{"compound": "CdSiAsP", "space_group": "I2_12_12_1", "method": "HSE06+SOC", "σa/τ (undoped, 900 K) [×10¹⁸ per Ω m s]": 6.1e-05, "σb/τ (undoped, 900 K) [×10¹⁸ per Ω m s]": 6.2e-05, "intrinsic σ/τ along c at 900 K [×10¹⁸ per Ω m s]": 5.4e-05}